First-principles data

## ScNi5P2 (No. 71)
r2SCAN results
unscreened Drude ħω_p: 3.22 eV
minimum unscreened plasma energy over polarizations: 2.94 eV
first (lowest) plasmon energy: 19.71 eV
quasi-static Q_LSPR (−ε1/ε2) at 633 nm: 0.22
absorptance averaged over the solar spectrum in the opaque limit: 44 %
light transmittance τv of a 10 nm layer: 31 %

## Ag4Au3Zn (Immm)
r2SCAN results
unscreened Drude ħω_p: 8.34 eV
minimum unscreened plasma energy over polarizations: 7.89 eV
quasi-static Q_LSPR (−ε1/ε2) at 633 nm: 6.2
absorptance averaged over the solar spectrum in the opaque limit: 13 %
light transmittance τv of a 10 nm layer: 54 %
hyperbolic bandwidth: 0.00 eV